First-principles data

compound & space group & theory & remark & result \\
\hline
TiCo$_2$Pt & No. 123 & EAM (force field) & doubtful: it relaxed to a cell whose proportions differ from the given one's by over 8% & shear modulus (VRH average) 61.80 GPa; Young's modulus (Voigt–Reuss–Hill average) 167.6 GPa; C$_{11}$ 257.1 GPa; C$_{12}$ 165.2 GPa; C$_{13}$ 174.9 GPa; C$_{33}$ 211.0 GPa \\
Fe$_3$GaC$_2$ & No. 194 & PET-OMat-S (machine-learned potential) & - & shear modulus (VRH average) 70.28 GPa; Young's modulus (Voigt–Reuss–Hill average) 186.5 GPa; C$_{11}$ 272.3 GPa; C$_{12}$ 136.2 GPa; C$_{13}$ 131.8 GPa; C$_{33}$ 271.1 GPa \\
Fe$_3$Co$_3$Ni$_2$ & No. 69 & SevenNet-l3i5 (machine-learned potential) & - & shear modulus (VRH average) 80.52 GPa; Young's modulus (Voigt–Reuss–Hill average) 216.4 GPa; Poisson's ratio ν$_H$ in the Hill approximation 0.344; polycrystalline longitudinal elastic wave velocity v$_l$ 6.274 km s⁻¹; v$_t$ (polycrystal) 3.063 km s⁻¹; Debye temperature (elastic) 458.3 K \\
Cr2AlGaS6 & Cm & rVV10 & - & shear modulus (VRH average) 24.38 GPa; Young's modulus (Voigt–Reuss–Hill average) 62.43 GPa; maximum zone-centre phonon frequency ω$_{max}$ of the modelled cell 476.6 cm⁻¹; largest local magnetic moment (spin contribution) 2.797 Bohr magnetons; mixing energy relative to CrAlS$_3$ and CrGaS$_3$ in the Cmc21 structure 0.100 meV/atom; Poisson's ratio ν$_H$ in the Hill approximation 0.281 \\